First-principles data

Task: estimate the DFT (r2SCAN) result for AlMoReO$_8$ (#2).
Answer: cell volume V (22 atoms) 314.6 Å³ and volume per atom 14.30 Å³

Task: estimate the DFT (r2SCAN) result for ZnGaPS (#160).
Answer: unit-cell volume (hexagonal axes) 239.8 Å³, number of formula units Z 3 and volume per atom 19.98 Å³

Task: estimate the BLYP result for cubic antiperovskite Ca$_3$GeO (#221).
Answer: unit cell volume 109.5 Å³, number of atoms in the cell 5 and volume per atom 21.90 Å³

Task: estimate the DFT (r2SCAN) result for Ca$_4$AsP$_{11}$ (#1).
Answer: cell volume 359.1 Å³, number of formula units Z 1 and volume per atom 22.44 Å³

Q: What does DFT (r2SCAN) give for Sr$_2$PdIn$_2$Sn$_4$ (#139)?
A: The unit cell volume is 490.9 Å³ and the number of atoms in the cell is 18.

Task: estimate the MS-PBEl result for Zr$_4$RhGa (#97).
Answer: cell volume V 238.8 Å³ and number of formula units Z 2

Q: What does PET-MAD-S 1.6 (machine-learned potential) give for Ga$_4$NAs$_2$Sb (#42)?
A: The cell volume V (Z = 4) is 654.8 Å³.

Task: estimate the DFT (r2SCAN) result for Sn$_3$PbS$_2$Se$_2$ (#12).
Answer: cell volume 422.9 Å³, number of atoms in the cell 16 and volume per atom 26.43 Å³

Task: estimate the r2SCAN+rVV10 result for ZnIn$_2$SnP$_4$ (#82).
Answer: unit cell volume (16 atoms) 381.9 Å³

Q: What does r2SCAN+rVV10 give for Hg$_3$Cd$_2$Te$_5$ (#186)?
A: The unit cell volume is 694.4 Å³ and the number of formula units Z is 2.

Task: estimate the r2SCAN+D3(BJ)+SOC result for TaNb$_2$Mo$_3$ (#65).
Answer: unit cell volume 197.1 Å³ and number of atoms in the cell 12

Q: What does GFN1-xTB (tight binding) give for Al$_2$PAs (#8)?
A: The cell volume is 343.2 Å³, the number of formula units Z is 4 and the volume per atom is 21.45 Å³.

Q: What does PET-MAD-S 1.6 (machine-learned potential) give for CrB-type ScSi?
A: The volume of the conventional unit cell is 144.1 Å³, the number of formula units Z is 4 and the volume per atom is 18.02 Å³.

Q: What does DFT (r2SCAN) give for FeCo2Al3 (P4/mmm)?
A: The conventional cell volume (Z = 1) is 68.14 Å³.

Q: What does DFT-PBE give for Li$_4$Ag$_4$SO$_3$ (#44)?
A: The volume of the conventional unit cell is 378.2 Å³ and the number of formula units Z is 2.

Q: What does DFT (r2SCAN) give for Li$_2$BiNbO$_6$ (#83)?
A: The conventional cell volume (Z = 1) is 120.3 Å³.

Task: estimate the DFT-PBEsol result for Na$_2$ZnSnSSe$_3$ (#8).
Answer: unit-cell volume (Z = 2) 396.9 Å³

Q: What does LAK give for chalcopyrite MgGeP$_2$?
A: The cell volume is 360.0 Å³, the number of formula units Z is 4 and the volume per atom is 22.50 Å³.

Task: estimate the DFT (r2SCAN) result for BaO (F-43m).
Answer: volume of the conventional unit cell 207.9 Å³, number of formula units Z 4 and volume per atom 25.99 Å³

Q: What does DFT (r2SCAN) give for CsTe4 (P21/c)?
A: The unit cell volume (20 atoms) is 850.2 Å³.

Task: estimate the PBEsol, at 300 K with vibrations, on the crystal relaxed again in that result for beryl (Be$_3$Al$_2$Si$_6$O$_{18}$).
Answer: unit cell volume 687.9 Å³, number of formula units Z 2 and volume per atom 11.86 Å³

Q: What does DFT (r2SCAN) give for BaCuS2 (P4/nmm)?
A: The cell volume is 181.4 Å³ and the number of formula units Z is 2.

Task: estimate the PET-OMAD-S (machine-learned potential) result for SnSi$_2$ (#119).
Answer: volume of the conventional unit cell 292.5 Å³ and number of formula units Z 4

Q: What does DFT-PBE give for Ta$_5$NbHgSn (#25)?
A: The unit-cell volume is 149.9 Å³ and the number of atoms in the cell is 8.